First-principles data

CO2 (space group Pbcn) by vdW-DF2 (remark: doubtful) → directionally averaged hole effective mass (harmonic mean) 3.107 m₀
hexagonal LiRuAs (space group P6̄2m, hexagonal) by MACE-MPA-0 (machine-learned potential) → atomic volume 14 Å³/atom
tetragonal Sc₅GaS₄ (space group I4/m, tetragonal) by r2SCAN → C_abs/V of a small sphere in water (400–700 nm) 25 μm²/μm³, C_abs/V of a small sphere in water (700–1350 nm) 9.5 μm²/μm³
trigonal NbCrGaC (space group P3̄m1, trigonal) by r2SCAN → elastic modulus c11 303 GPa, elastic modulus c12 98.1 GPa, elastic modulus c13 93.2 GPa, elastic modulus c33 245 GPa, elastic modulus c44 108 GPa, elastic modulus c14 -14.6 GPa
Ge/Si₀.₄₆₈₇₅Ge₀.₅₃₁₂₅ heterojunction on Ge(110) by HSE06+SOC → conduction band lineup (second layer measured from the first layer) -0.117 eV, valence band lineup (first layer measured from the second layer) 0.298 eV, calculated energy gap of the first layer 0.716 eV, calculated energy gap of the second layer 0.897 eV
ThV2Si2N (space group P4/mmm), (101) surface by r2SCAN → workfunction 4.1 eV
orthorhombic MgSiAsP (space group I2₁2₁2₁, orthorhombic) by r2SCANh, of the electrons alone, at long wavelengths → refractive index anisotropy (Δn) 0.062, n 2.794
NaLa2NbO6 (space group R3) by PBEsol → relative permittivity ε_r (electronic contribution, averaged over directions) 4.602, long-wavelength index of refraction (isotropic average) 2.145, birefringence n_∥ − n_⊥ relative to the optic axis -0.061
orthorhombic SrAg₂SnS₄ (space group I222, orthorhombic) by r2SCAN+SOC (remark: The undoped crystal's own electrons and holes change the coefficient by 10 μV/K or more up to 10¹⁸ per cm³ at 600 K and up to 10¹⁹ at 900 K, and the second set's often at heavier doping and lower temperature too. Those values hang on the gap, and on giving electrons and holes the same relaxation time. r2SCAN usually makes a gap too narrow. HSE06 gives these bands a gap of 1.11 eV) → thermopower S (undoped, c direction, 300 K) -387 μV K⁻¹, thermopower S (undoped, c direction, 600 K) -216 μV K⁻¹, thermopower S (undoped, c direction, 900 K) -151 μV K⁻¹
Na2Li2ZrO4 (space group C2/m) by RS-DDH+SOC → calculated E_gap 6.4 eV
orthorhombic PrNi₂SiGe (space group Cmcm, orthorhombic) by PET-OMat-S (machine-learned potential) (remark: not the ground state; without LO-TO splitting) → highest Γ-point phonon frequency 339 cm⁻¹
hexagonal ZrB₂(112̄0) grown on trigonal Cs₂PtC₂(101̄0) by r2SCAN+rVV10 → minimum interfacial distance 2.63 Å, interface dipole potential step ΔV 3.78 eV
BiAuO3 (space group Pnma), at 300 K by r2SCAN+rVV10 → frequency ω at which the normalized cumulative κ_L reaches 50% 45 cm⁻¹, frequency ω at which the normalized cumulative κ_L reaches 90% 130 cm⁻¹
orthorhombic YF3 (space group Pnma), electrons by PBEsol on HSE06 bands (remark: Along at least one direction, the mobility isn't converged; At their thermal speed the carriers would travel less than 0.5 nm between collisions, so transport in bands, which the calculation assumes, doesn't hold) → carrier drift mobility in the a direction at 300 K 0.32 cm² V⁻¹ s⁻¹, carrier drift mobility in the b direction at 300 K 1.9 cm² V⁻¹ s⁻¹, μ_drift (∥ c, 300 K) 1.9 cm² V⁻¹ s⁻¹
monoclinic Na₂RhO₃ (space group C2/m, monoclinic) by r2SCAN → mean atoms-in-molecules (AIM) basin volume for Na 7.6 Å3, mean atoms-in-molecules (AIM) basin volume for Rh 11.4 Å3, mean atoms-in-molecules (AIM) basin volume for O 13.2 Å3
tetragonal Mn₅B₂Ga (space group I4/mcm, tetragonal) by PBEsol → density 7.646 g/cm³, average nearest-neighbor distance 2.144 Å, lattice parameter a 5.571 Å, cell length c 10.25 Å, mean Ga-site bond distance (CN = 10) 2.445 Å
orthorhombic La₄Ni₃Si (space group Pmm2, orthorhombic) by r2SCAN → compression modulus 62 GPa
P3121 Te(10-10) on R-3 Ba2BiSbO6(11-20) by r2SCAN+rVV10 with HSE06 band edges → valence band lineup (film measured from the substrate) 1.24 eV, conduction band lineup (film measured from the substrate) -1.05 eV
triclinic Yb₂CdO₂(SO₄) (space group P1̄, triclinic) by r2SCAN → per-atom electron population of the occupied S(3p) states 1.2, normalized first moment of the occupied S 3p projected density of states about E_F -10.88 eV, per-atom electron population of the occupied O(2p) states 4.8, normalized first moment of the occupied O 2p projected density of states about E_F -6.07 eV
orthorhombic NbRuRhCu (space group Pmmm, orthorhombic) by HSE06 → lowest optical phonon frequency at Γ (imaginary shown as negative) 125.0 cm⁻¹
orthorhombic K₂Ag₂HfS₄ (space group C222, orthorhombic) by r2SCAN+rVV10 → calculated E_gap 2.2 eV
hexagonal WS₂(0001) grown on hexagonal InN(112̄0) by r2SCAN+rVV10 → interfacial work of separation 0.45 J/m^2, minimum interfacial distance 2.96 Å, interface dipole potential step ΔV -0.42 eV
monoclinic PtV₂S₆ (space group C2/m, monoclinic) by r2SCAN+rVV10 → free-carrier plasma frequency 1.17 eV, root-mean-square Fermi velocity 2.39 ×10⁵ m/s, product of electrical resistivity ρ and carrier mean free path λ 95.6 ×10⁻¹⁶ Ω m², minimum plasma frequency 0.80 eV, plasma frequency along the direction where it is highest 1.65 eV, ρλ along the most favorable axis 54.7 ×10⁻¹⁶ Ω m²
Tl4InCl5 (space group I4) by r2SCAN+rVV10 shifted to the HSE06 gap → ordinary-ray index of refraction at a wavelength of 589 nm 2.33, index of refraction along c at a wavelength of 589 nm 2.31